{"formula": "ordered In0.875Al0.125As", "sg": "F-43m, No. 216", "case": "Mg incorporated on the In sublattice (MgIn), Wyckoff position 24g (0.0, 0.25, 0.25)", "xc": "hybrid DFT (HSE06)", "(0/-1) CTL above the VBM [eV]": 0.04, "(0/-1) CTL below the CBM [eV]": 0.66}
{"formula": "Tm3Y13O24", "sg": "P1, No. 1", "xc": "DFT (r2SCAN)", "shear modulus μ [GPa]": 68, "Young's modulus [GPa]": 177}
{"formula": "C10H14N2NiO6", "sg": "P21", "xc": "r2SCAN+rVV10", "number of 2p electrons per nitrogen atom in filled states": 3.6, "VBM-referenced center of mass of the occupied N 2p partial DOS [eV]": -5.47, "number of 1s electrons per hydrogen atom in filled states": 0.6, "VBM-referenced center of mass of the occupied H 1s partial DOS [eV]": -6.60, "number of 3d electrons per nickel atom in filled states": 8.3, "VBM-referenced center of mass of the occupied Ni 3d partial DOS [eV]": -1.48}
{"formula": "La3Mg4In4", "sg": "Immm, No. 71", "xc": "DFT (r2SCAN)", "bare Drude plasma energy [eV]": 2.41, "lowest of the three principal unscreened plasma energies [eV]": 1.72, "lowest bulk plasmon energy [eV]": 11.56, "−ε′/ε″ (633 nm)": 0.05, "percentage of solar radiation absorbed by an opaque slab [%]": 43, "fraction of daylight transmitted by a 10-nm-thick film [%]": 18}
{"formula": "CsAlF4", "sg": "P4/mmm", "xc": "DFT (r2SCAN)", "remark": "without LO-TO splitting", "highest Γ-point phonon frequency [cm^-1]": 694}
{"formula": "amorphous Ta77La23 oxide", "xc": "r2SCAN+rVV10", "remark": "a learned potential made the glass", "minimum thermal conductivity κ_min at 300 K from the Cahill model [W/m-K]": 0.72, "Cahill-Pohl lower limit to the thermal conductivity at high T [W/m-K]": 0.77, "longitudinal speed of sound [km s⁻¹]": 3.96, "transverse speed of sound [km s⁻¹]": 2.10}
{"formula": "Mg2CoGe", "sg": "P6_3/mmc, No. 194", "xc": "DFT (r2SCAN)", "shortest Co–Ge distance [Å]": 2.37, "shortest Mg–Ge distance [Å]": 2.78}
{"formula": "Ca5LaS6", "sg": "C2/m, No. 12", "xc": "DFT (r2SCAN)", "V/N [Å³/atom]": 23.5}
{"formula": "Sr3N2", "sg": "C2/m, No. 12", "xc": "DFT-PBEsol", "frequency of the lowest Γ-point optical mode (negative values denote imaginary frequencies) [cm^-1]": 37.78}
{"formula": "Tl4Ta2S11", "sg": "P-1", "xc": "vdW-DF-cx", "formation energy [eV/atom]": -0.59}
{"formula": "Al4N3As", "sg": "Pmm2", "xc": "DFT (LDA)", "formation energy [eV/atom]": -1.21}
{"formula": "ZnHfO3", "sg": "R-3c, No. 167", "case": "(01-12) facet", "xc": "DFT (r2SCAN)", "E_surf [J m-2]": 1.33}
{"formula": "Ba2Cd2Sb3", "sg": "C2/m, No. 12", "xc": "r2SCAN+rVV10 shifted to the HSE06 gap", "calculated excess of the optical onset over the energy gap [eV]": 0.04, "photon energy hν at the 10 per micron onset of direct absorption [eV]": 1.49, "α at 589 nm (direct transitions only) [per μm]": 20, "theoretical maximum power conversion efficiency of a 0.5 μm thick solar cell from direct absorption [%]": 12.6}
{"formula": "Ba8As5F", "sg": "I-4", "xc": "r2SCAN + SOC", "remark": "The undoped crystal's own electrons and holes change the coefficient by 10 μV/K or more up to 10¹⁸ per cm³ at 900 K, and the second set's often at heavier doping and lower temperature too. Those values hang on the gap, and on giving electrons and holes the same relaxation time. r2SCAN usually makes a gap too narrow. HSE06 gives these bands a gap of 1.40 eV", "intrinsic a-axis conductivity per unit relaxation time (σ_a/τ) at T = 600 K [×10¹⁸ per Ω m s]": 6.2e-05, "intrinsic a-axis conductivity per unit relaxation time (σ_a/τ) at T = 900 K [×10¹⁸ per Ω m s]": 0.0043, "intrinsic electrical conductivity in the c direction divided by the relaxation time at 600 K [×10¹⁸ per Ω m s]": 0.00013, "intrinsic electrical conductivity in the c direction divided by the relaxation time at 900 K [×10¹⁸ per Ω m s]": 0.0091}
{"formula": "In2Bi2Se5", "sg": "P-3m1, No. 164", "case": "neutral antisite In on the Se sublattice (InSe) (next to 3 Bi and 3 In), 36 atoms per supercell", "xc": "r2SCAN+D3(BJ)", "mean outward relaxation of the nearest neighbours around the defect [Å]": -0.009, "largest host-atom relaxation distance [Å]": 0.155}
{"formula": "luzonite-type In0.25Ga0.75P", "case": "O incorporated on the P sublattice (OP)", "xc": "r2SCAN with HSE06 band edges", "ZPL position for electron capture by a center of charge 0 [eV]": 1.17, "Franck–Condon relaxation energy on electron trapping by the 0 charge state [eV]": 0.91, "mean energy of the phonons coupled to electron capture by a center of charge 0 [meV]": 9, "lower-bound estimate of the Huang–Rhys parameter S for electron trapping in charge state 0": 103.3, "classical ΔE_b for nonradiative electron capture at charge 0 [eV]": 0.02}
{"formula": "LaP5", "sg": "P2_1/m, No. 11", "xc": "r2SCAN + SOC", "remark": "The undoped crystal's own electrons and holes change the coefficient by 10 μV/K or more up to 10¹⁸ per cm³ at 300 K, up to 10¹⁹ at 600 K and up to 10²⁰ at 900 K, and the second set's often at heavier doping and lower temperature too. Those values, of which some even have their sign reversed, hang on the gap, and on giving electrons and holes the same relaxation time. r2SCAN usually makes a gap too narrow. HSE06 gives these bands a gap of 0.61 eV", "intrinsic σ/τ at 300 K [×10¹⁸ per Ω m s]": 0.0064, "intrinsic σ/τ at 600 K [×10¹⁸ per Ω m s]": 0.36, "intrinsic σ/τ at 900 K [×10¹⁸ per Ω m s]": 1.7}
{"formula": "Tl3Cu2F7", "sg": "I4/mmm, No. 139", "xc": "r2SCAN+U", "number of 6s electrons per thallium atom in filled states": 1.9, "VBM-referenced center of mass of the occupied Tl 6s partial DOS [eV]": -2.29, "number of 6p electrons per thallium atom in filled states": 0.5, "VBM-referenced center of mass of the occupied Tl 6p partial DOS [eV]": -3.39, "number of 3d electrons per copper atom in filled states": 9.1, "VBM-referenced center of mass of the occupied Cu 3d partial DOS [eV]": -3.47}
{"formula": "Al2CS", "sg": "I-42d, No. 122", "case": "electron transport", "xc": "r2SCAN + SOC", "(PF/τ)_max (300 K) [×10¹⁰ W/(m K² s)]": 4.5, "(PF/τ)_max (600 K) [×10¹⁰ W/(m K² s)]": 16, "(PF/τ)_max (900 K) [×10¹⁰ W/(m K² s)]": 31}
{"formula": "amorphous Si2N2O", "case": "Si on O's site", "xc": "hybrid DFT (HSE06)", "remark": "this method missed its lab check in oxides; a learned potential made the glass", "σ of the vertical level E − E_V over sites, q = -2 → -1 [eV]": 0.61}
{"formula": "Nb4ZnSnC2", "sg": "P-6m2, No. 187", "xc": "PBEsol+DMFT", "largest persistent d-electron local moment in the paramagnet [μB]": 0.068, "max. instantaneous d moment [μB]": 1.714}
{"formula": "BaAu2Ga", "sg": "R-3m, No. 166", "xc": "MS-B86bl", "formation energy [eV/atom]": -0.61}
{"formula": "Ca6Bi2AsP", "sg": "P2_1/c, No. 14", "case": "C incorporated on the As sublattice (CAs)", "xc": "r2SCAN+rVV10 with HSE06 band edges", "number of singly occupied orbitals in the +1 charge state": 2, "number of singly occupied orbitals in the 0 charge state": 1, "number of singly occupied orbitals in the -1 charge state": 0.00}
{"formula": "Mg3Cu2Zn9", "sg": "Immm", "xc": "DFT (r2SCAN)", "bare Drude plasma energy [eV]": 6.90, "lowest of the three principal unscreened plasma energies [eV]": 6.13, "lowest bulk plasmon energy [eV]": 12.34, "−ε′/ε″ (633 nm)": 1.4, "percentage of solar radiation absorbed by an opaque slab [%]": 19, "fraction of daylight transmitted by a 10-nm-thick film [%]": 20}
{"formula": "P4_2/nmc HfO2(001)/Fd-3m Si(100) interface", "xc": "r2SCAN+rVV10", "work of separation [J m-2]": 1.22, "d_min (film–substrate) [Å]": 1.73, "dipole potential step across the interface [eV]": -0.574}
{"formula": "CaTi4Ir5", "sg": "P4/mmm", "xc": "DFT (r2SCAN)", "small-sphere absorption in water over the 400–700 nm range [μm²/μm³]": 9.2, "small-sphere absorption in water over the 700–1350 nm range [μm²/μm³]": 5.2}
{"formula": "β-Si3N4", "case": "Pt interstitial (Pt(i))", "xc": "r2SCAN with HSE06 band edges", "remark": "further charges may be stable", "(+2/+1) CTL above the VBM [eV]": 0.97, "(+2/+1) CTL below the CBM [eV]": 4.79, "(+1/0) CTL above the VBM [eV]": 1.88, "(+1/0) CTL below the CBM [eV]": 3.89, "(0/-2) CTL above the VBM [eV]": 4.01, "(0/-2) CTL below the CBM [eV]": 1.76}
{"formula": "Ca2CrNbO6", "sg": "I4/m", "xc": "r2SCAN+U", "absolute value of the nuclear quadrupole coupling constant of chromium [MHz]": 0.712, "highest nuclear quadrupole resonance frequency of chromium [MHz]": 0.356, "principal EFG component V_zz at the Nb site [×10²¹ V/m²]": 0.43, "EFG asymmetry parameter η at the Nb site": 0.00, "absolute value of the nuclear quadrupole coupling constant of niobium [MHz]": 3.30, "highest nuclear quadrupole resonance frequency of niobium [MHz]": 0.550}
{"formula": "SF4", "sg": "Fdd2, No. 43", "case": "(011) facet", "xc": "r2SCAN+rVV10", "E_surf [J m-2]": 0.10}
{"formula": "Cr3Si", "sg": "Pm-3n", "case": "-2.4% biaxial strain in the (110) plane", "xc": "DFT (r2SCAN)", "density of states N(E) averaged over approximately E_F ± 0.2 eV [states/eV per atom]": 0.626, "ΔE vs. the undeformed cell [meV atom⁻¹]": 23.19, "average in-plane stress (σ_xx + σ_yy)/2 (tensile > 0) [GPa]": -14.32}
{"formula": "ScGaAl2N4", "sg": "C2/m, No. 12", "xc": "SevenNet-0 (machine-learned potential)", "shear modulus (VRH average) [GPa]": 130.5, "polycrystalline Young's modulus (Hill) [GPa]": 328.3, "ν_H": 0.257, "isotropic aggregate V_P [km s⁻¹]": 9.004, "transverse acoustic velocity v_T in polycrystalline form [km s⁻¹]": 5.146, "θ_D^el [K]": 804.9}
{"formula": "Na3LiRuO5", "sg": "P-1, No. 2", "xc": "r2SCAN shifted to the HSE06 gap", "calculated excess of the optical onset over the energy gap [eV]": 0.00, "photon energy hν at the 10 per micron onset of direct absorption [eV]": 1.58, "α at 589 nm (direct transitions only) [per μm]": 0.00, "theoretical maximum power conversion efficiency of a 0.5 μm thick solar cell from direct absorption [%]": 25.6}